Calculated properties

L12 LuAl3 | DFT-PBEsol | volume of the unit cell (Z = 1): 71.16 Å³
rubidium potassium aluminum phosphide (RbK2AlP2) (#72) | r2SCAN+rVV10 | volume of the unit cell (Z = 4): 713.0 Å³
HgCd3InTe5I (#161) | hybrid DFT (HSE06) | volume of the unit cell (hexagonal axes, 66 atoms): 2420 Å³ | volume per atom: 36.66 Å³
C40 niobium disilicide | MS-PBEl | volume of the unit cell: 130.9 Å³ | number of atoms in the cell: 9 | volume per atom: 14.54 Å³
intermetallic MnFe2Ni (#123) | MACE-MPA-0 (machine-learned potential) | volume of the unit cell (Z = 1): 44.92 Å³
sodium osmium oxide (NaOs2O4) (#2) | r2SCAN+rVV10 | volume of the unit cell: 171.8 Å³ | number of atoms in the cell: 14 | volume per atom: 12.27 Å³
potassium zirconium tungsten selenide (K2ZrWSe6) (#123) | DFT-PBEsol | volume of the unit cell (Z = 1): 263.6 Å³ | volume per atom: 26.36 Å³
intermetallic SrEuSn3 (#52) | PBE+U | volume of the unit cell (Z = 4): 695.6 Å³
RbCrSe (P4/nmm) | r2SCAN+rVV10 | volume of the unit cell: 156.2 Å³ | number of atoms in the cell: 6
aluminum gallium nitride (AlGaN2) (#8) | DFT-PBEsol | volume of the unit cell: 261.9 Å³ | number of formula units Z: 6
ordered Cd0.25Hg0.25Mg0.5Se (#25) | DFT-PBE | volume of the unit cell (8 atoms): 228.0 Å³ | volume per atom: 28.50 Å³
nickel zirconium sulfide (Ni2ZrS4) (#10) | r2SCAN+rVV10 | volume of the unit cell (Z = 1): 120.9 Å³
silver zinc indium telluride (AgZn3InTe5) (#1) | DFT (r2SCAN) | volume of the unit cell (20 atoms): 613.4 Å³
SiSe3 (#2) | r2SCAN+rVV10 | volume of the unit cell (48 atoms): 1331 Å³
K2CAs2 (#12) | optB86b-vdW | volume of the unit cell: 304.6 Å³ | number of atoms in the cell: 10
Y2ScHf3Ir6 (Immm) | MACE-MPA-0 (machine-learned potential) (remark: doubtful: it relaxed to a cell whose proportions differ from the given one's by over 8%) | volume of the unit cell: 442.9 Å³ | number of atoms in the cell: 24
Ni2GeSi (#26) | WC | volume of the unit cell: 100.8 Å³ | number of formula units Z: 2
ordered Mg0.25Cd0.75Te (#215) | r2SCAN+rVV10 | volume of the unit cell: 274.6 Å³ | number of atoms in the cell: 8
intermetallic YMnCo (#74) | DFT-PBEsol | volume of the unit cell: 182.2 Å³ | number of formula units Z: 4 | volume per atom: 15.19 Å³
BaBOF3 (P21) | DFT (r2SCAN) | volume of the unit cell: 154.2 Å³ | number of atoms in the cell: 12
CuAlTe2 (copper aluminum telluride) (#122) | PBE0 | volume of the unit cell: 442.5 Å³ | number of formula units Z: 4
intermetallic Sc2ZnGa (#225) | PET-OMAD-S (machine-learned potential) | volume of the unit cell (Z = 4): 287.8 Å³
tetragonal bismuthyl bromide (#129) | vdW-DF-cx | volume of the unit cell: 124.6 Å³ | number of atoms in the cell: 6 | volume per atom: 20.76 Å³
MgHfAg4 (Cmmm) | DFT-PBEsol | volume of the unit cell: 210.5 Å³ | number of formula units Z: 2 | volume per atom: 17.54 Å³